Calculations on monoclinic Ga₃Cd₃Sb₃Se₂S (Cm, #8) with MACE-MPA-0 (machine-learned potential) yield a shear modulus (Hill average) of 19.42 GPa, a Young's modulus (Hill average) of 50.89 GPa, a highest zone-centre vibration of the computed cell of 256.9 cm⁻¹, an energy of mixing from CdGaSbSe and CdGaSbS in the R3m structure of -1.558 meV/atom, a Poisson's ratio (Hill average) of 0.311 and a longitudinal speed of sound in a polycrystal of 3.680 km/s.
Calculations on monoclinic AuSr₂SbO₆ (C2/m, #12) with r2SCAN yield a shear modulus (Hill average) of 41.95 GPa, a Young's modulus (Hill average) of 112.8 GPa, a Poisson's ratio (Hill average) of 0.344, a longitudinal speed of sound in a polycrystal of 5.076 km/s, a transverse speed of sound in a polycrystal of 2.475 km/s and an elastic Debye temperature of 341.0 K.
Calculations on rhombohedral Zn₅Cd₂Te₇ (R3m, #160) with Stillinger-Weber (force field) yield a shear modulus (Hill average) of 20.54 GPa, a Young's modulus (Hill average) of 54.21 GPa, an elastic constant C11 of 84.48 GPa, an elastic constant C12 of 37.91 GPa, an elastic constant C13 of 32.57 GPa and an elastic constant C33 of 76.19 GPa.
Calculations on orthorhombic SnHf₂GeO₈ (Cmmm, #65) with PET-OMAD-S (machine-learned potential) yield a shear modulus (Hill average) of 95.45 GPa, a Young's modulus (Hill average) of 248.8 GPa, a Poisson's ratio (Hill average) of 0.303, a longitudinal speed of sound in a polycrystal of 6.466 km/s, a transverse speed of sound in a polycrystal of 3.437 km/s and an elastic Debye temperature of 505.4 K.
Calculations on Fe4TiSi3 (P4/mmm) with MACE-MPA-0 (machine-learned potential) yield a shear modulus (Hill average) of 134.8 GPa, a Young's modulus (Hill average) of 347.3 GPa, an elastic constant C11 of 450.9 GPa, an elastic constant C12 of 179.6 GPa, an elastic constant C13 of 189.1 GPa and an elastic constant C33 of 438.9 GPa.
With PET-OMat-S (machine-learned potential), we obtain for trigonal TaTi₃C₂As₂ (P3m1, #156) a shear modulus (Hill average) of 110.8 GPa, a Young's modulus (Hill average) of 275.1 GPa, an elastic constant C11 of 292.1 GPa, an elastic constant C12 of 101.0 GPa, an elastic constant C13 of 130.1 GPa and an elastic constant C33 of 287.0 GPa.
Calculations on monoclinic SnCuYSe₂S (Cc, #9) with SevenNet-l3i5 (machine-learned potential) yield a shear modulus (Hill average) of 15.49 GPa, a Young's modulus (Hill average) of 40.12 GPa, a highest zone-centre vibration of the computed cell of 259.1 cm⁻¹, an energy of mixing from YCuSnS3 and YCuSnSe3 in the Ama2 structure of -2.518 meV/atom, a Poisson's ratio (Hill average) of 0.295 and a longitudinal speed of sound in a polycrystal of 3.168 km/s.
Calculations on orthorhombic TiHfGe₂O₈ (Imm2, #44) with PBEsol yield a shear modulus (Hill average) of 104.2 GPa, a Young's modulus (Hill average) of 271.2 GPa, a Poisson's ratio (Hill average) of 0.302, a longitudinal speed of sound in a polycrystal of 7.470 km/s, a transverse speed of sound in a polycrystal of 3.982 km/s and an elastic Debye temperature of 604.4 K.